Compound & Space group & Method & Result \\
\hline
GdCuAl4Ge2 & C2/m & r2SCAN meta-GGA & unit cell volume (Z = 2) 302.5 Å³ \\
YAlSe3 & Pm & r2SCAN meta-GGA & unit cell volume 284.2 Å³; number of atoms in the cell 10 \\
ordered In0.5Al0.5As0.5Sb0.5 & Pmm2 & DFT (PBEsol) & unit cell volume 114.0 Å³; number of atoms in the cell 4 \\
HgTi2OTe2 & P4/mmm & r2SCAN meta-GGA & unit cell volume (Z = 1) 149.2 Å³ \\
Bi8AuAsCl9 & P21/c & r2SCAN+rVV10 & unit cell volume 2149 Å³; number of formula units Z 4 \\
Li5TiP3 & Imm2 & r2SCAN+rVV10 & unit cell volume 299.0 Å³; number of formula units Z 2; volume per atom 16.61 Å³ \\
ordered In2.5Al0.5Sb0.5P3.5 & R3m & DFT (PBEsol) & unit cell volume (hexagonal axes) 1066 Å³; number of atoms in the cell 42 \\
tetragonal pentatantalum trisilicide & - & PET-MAD-S 1.6 (machine-learned potential) & unit cell volume (32 atoms) 503.9 Å³ \\
Ga5H9 & I4mm & DFT-LDA & unit cell volume 392.7 Å³; number of atoms in the cell 28 \\
LiCoAlH5 & P4/nmm & DFT (PBE) & unit cell volume (16 atoms) 113.3 Å³ \\
TbY2O4Cl & P4/mmm & SevenNet-0 (machine-learned potential) & unit cell volume 138.0 Å³; number of atoms in the cell 8; volume per atom 17.25 Å³ \\
Gd2B & R-3m & DFT (PBEsol) & unit cell volume (hexagonal axes) 221.8 Å³; number of formula units Z 3; volume per atom 24.65 Å³ \\